Calculations on Cs<sub>2</sub>KNp<sub>3</sub>O<sub>12</sub> (R-3m, rhombohedral) with r2SCAN shifted to the HSE06 gap yield an E<sub>onset</sub> (direct absorption, α = 1/μm) of 3.20 eV, a calculated absorption edge offset above E<sub>g</sub> of 0.45 eV, an E<sub>onset</sub> (direct absorption, α = 10/μm) of 3.37 eV, an α at 589 nm (direct transitions only) of 0.00 per μm and an ideal solar cell efficiency for a 0.5 μm thick absorber with direct absorption only of 3.3 %. With DFT-r2SCAN, we obtain for LaTiPt<sub>2</sub>Al (I-4m2, tetragonal) (remark: metallic, and in good metals electrons carry most of the heat) an electronic contribution to the thermal conductivity at room temperature (Wiedemann–Franz law) of 9.4 W/m-K, a bulk-to-shear modulus ratio of 4.56, a longitudinal sound velocity of 4.08 km/s, a shear sound velocity of 1.68 km/s, a mean sound speed of 1.90 km/s, a Debye temperature T<sub>D</sub> of 208 K and a minimum lattice thermal conductivity of 0.56 W/m-K. Calculations on the (112) surface of Mn3B4 (Immm) with DFT-r2SCAN yield a surface energy per unit area of 2.2 J/m^2. With DFT-r2SCAN, we obtain for CdHg4Te5 (R3m) a V/N of 35 A^3/atom. Calculations on Zr4NbRh3 (P4/mmm) with DFT-r2SCAN yield a color coordinate L* of 80, a CIELAB red-green coordinate a* of 2, a yellowness (b*) of 11 and a C* value in CIELAB color space of 11. Calculations on the holmium oxysulfide (10-10) surface (P-3m1, trigonal) (terminated by a half-occupied layer of S over HoO, from the bulk band edges) with DFT-HSE06 (remark: 4f levels left out) yield an E<sub>vac</sub> − E<sub>CBM</sub> of 2.6 eV. With DFT-r2SCAN, we obtain for CrAu<sub>6</sub>Zn (P4/mmm, tetragonal) a V/N of 17 A^3/atom. With DFT (LDA), we obtain for TaCuGa2 (P4/mmm) a formation energy of -0.2 eV atom⁻¹. With r2SCAN+rVV10, we obtain for a neutral Na vacancy (site 2 of 2) in RbNa<sub>2</sub>AcI<sub>6</sub> (R3, rhombohedral) (30-atom cell) a total spin magnetic moment of the cell of 0.999 μ_B and a largest atomic spin magnetic moment of 0.133 μ_B. With DFT-r2SCAN, we obtain for Ba<sub>2</sub>Cr<sub>3</sub>As<sub>2</sub>O<sub>2</sub> (I4/mmm, tetragonal) a main component V<sub>zz</sub> of the EFG tensor at Ba of -7.88 ×10²¹ V/m², an electric field gradient asymmetry η at the barium nucleus of 0.01, an abs(C<sub>Q</sub>) for Ba of 45.0 MHz, a highest Ba NQR frequency of 22.5 MHz, a main component V<sub>zz</sub> of the EFG tensor at As of 2.22 ×10²¹ V/m² and an electric field gradient asymmetry η at the arsenic nucleus of 0.01. Calculations on Ca<sub>2</sub>AuSi (R3m, rhombohedral) with r2SCAN+rVV10 yield a mean net atomic charge of Ca from Bader analysis of 1.03 e, a mean net atomic charge of Au from Bader analysis of -1.68 e and a mean net atomic charge of Si from Bader analysis of -0.38 e. With r2SCAN + spin-orbit coupling, we obtain for electrons in NiRhAs (P4/nmm, tetragonal) (remark: The undoped crystal's own electrons and holes change the coefficient by 10 μV/K or more up to 10²¹ per cm³ at 300 K, up to 10²¹ at 600 K and up to 10²¹ at 900 K, and the second set's often at heavier doping and lower temperature too. Those values hang on the overlap, and on giving electrons and holes the same relaxation time. r2SCAN can close a real gap. HSE06 gives these bands no gap) a Seebeck coefficient α for a doping density of 1e+18/cm³ at 900 K of -15 uV/K, a Seebeck coefficient α for a doping density of 1e+19/cm³ at 900 K of -15 uV/K, a Seebeck coefficient α for a doping density of 1e+20/cm³ at 900 K of -15 uV/K and a Seebeck coefficient α for a doping density of 1e+21/cm³ at 900 K of -14 uV/K.